CsCrUO6 (cesium chromium uranium oxide) (P2_1/c)
functional: r2SCAN+U
energy above hull: 0.0 meV/atom
density: 5.49 g/cm³